TlNaKCl₃ (P2₁/m) by r2SCAN+rVV10 → mean K Bader volume 21.4 Å³, mean Na Bader volume 9.8 Å³, mean Tl Bader volume 34.2 Å³, mean Cl Bader volume 35.8 Å³
Sc₂KF₇ (Cmmm) by r²SCAN → lowest optical phonon frequency at Γ (imaginary shown as negative) 83.91 cm-1, one-third of the trace of the high-frequency dielectric tensor 2.292, directionally averaged long-wavelength refractive index 1.514
Zr5Al (P-62m) by r²SCAN → DOS(E_F) 0.71 per eV per atom
Rb₃BS₃ (P2₁/c) by r2SCAN+rVV10 → energy above hull (E_hull) 0.0 meV/atom, E_coh 3.81 eV atom⁻¹, density 2.97 g/cc